DFT results

## CaMnP2 [P21/m]
DFT (r2SCAN) results
unit-cell volume (8 atoms): 152.6 Å³

## orthorhombic ZrTiS2 [Pmma]
vdW-DF3-opt2 results
unit-cell volume (8 atoms): 128.7 Å³

## tetragonal La2Pd4In3Si [P-4m2]
MS-PBEl results
unit-cell volume: 217.7 Å³
number of formula units Z: 1
volume per atom: 21.77 Å³

## tetragonal Pt8Ge [I4/mmm]
DFT (r2SCAN) results
unit-cell volume (18 atoms): 273.6 Å³

## orthorhombic K2SrZnBi2 [Pmc21]
r2SCAN+rVV10 results
unit-cell volume (Z = 2): 400.4 Å³

## beta-tin silicon
PET-OMAD-S (machine-learned potential) results
unit-cell volume (4 atoms): 60.18 Å³

## hcp Fe [P63/mmc]
DFT (LDA) results
remark: doubtful
unit-cell volume (2 atoms): 19.10 Å³

## B2AsSb [R3m]
hybrid DFT (HSE06) results
unit-cell volume (hexagonal axes): 377.3 Å³
number of formula units Z: 6
volume per atom: 15.72 Å³